Calculated properties

When Pd2ZnAl2 (P-3m1) is calculated with DFT (r2SCAN), the formation energy is -0.67 eV/atom. We ran DFT (r2SCAN) on Cs4MgBr6 (R-3c) and found that its formation energy is -1.96 eV/atom. When GaKHF₃ (#100) is calculated with r2SCAN+rVV10, the formation energy is -2.33 eV/atom. We ran rev-vdW-DF2 on SnGeI₄ (#25) and found that its formation energy is -0.39 eV/atom. We ran DFT-PBEsol on TiCu2Pt (Fm-3m) and found that its formation energy is -0.34 eV/atom. We ran DFT-PBE on GaRe₃ (#223) and found that its formation energy is 0.28 eV/atom. We ran PET-OMat-S+D3(BJ) (machine-learned potential) on Ga₃PAs₂ (#186) and found that its formation energy is -0.31 eV/atom. We ran DFT (r2SCAN) on TiMoC₂ (#164) and found that its formation energy is -0.30 eV/atom. We ran DFT (r2SCAN) on Pd₂Tc₃Li (#160) (treated as non-magnetic) and found that its formation energy is -0.09 eV/atom. We ran DFT (r2SCAN) on CdGeAsP (#24) and found that its formation energy is -0.15 eV/atom. We ran DFT-PBEsol on TaTi3C4 (Pm-3m) and found that its formation energy is -0.91 eV/atom. When VCrLiO₄ (#74) is calculated with r2SCAN+U, the formation energy is -2.44 eV/atom. When LiSr2MnH6 (P-3m1) is calculated with r2SCAN+rVV10, the formation energy is -0.49 eV/atom. We ran rev-vdW-DF2 on BeICl (#15) and found that its formation energy is -1.06 eV/atom. When Nb₂TaCN₂ (#156) is calculated with MACE-MPA-0 (machine-learned potential), the formation energy is -0.76 eV/atom. When TlICl₄ (#2) is calculated with DFT (r2SCAN), the formation energy is -0.63 eV/atom.